DFT results

We ran PBEsol+DMFT on the Al3CuNiCo (110) surface (P4mm) (film 8.1 angstroms in thickness) and found that its Sommerfeld coefficient γ is 9.702 mJ/(mol K²).